Calculated properties

* orthorhombic Fe<sub>2</sub>Ni (Immm, #71): r2SCAN+SOC net moment per formula unit 6.28 μB
* orthorhombic Fe<sub>2</sub>PtPd (Pmmm, #47): DFT-PBE (remark: another spin order may be lower) net moment per formula unit 6.47 μB